Simulation summary

- tetragonal GaCuSr$_2$O$_3$S in P4/nmm, No. 129, Ga monovacancy, under the most favorable growth conditions for the defect: r²SCAN with HSE06 band edges (remark: further charges may be stable) formation energy with Fermi level at valence band top (charge -3) 4.89 eV
- rhombohedral Al$_2$Y$_4$La in R$\bar{3}$m, No. 166: PET-OMat-S (machine-learned potential) shear modulus (Hill average) 25.66 GPa, Young's modulus (Hill average) 65.02 GPa, elastic constant C11 88.44 GPa, elastic constant C12 32.02 GPa, elastic constant C13 18.58 GPa, elastic constant C33 103.5 GPa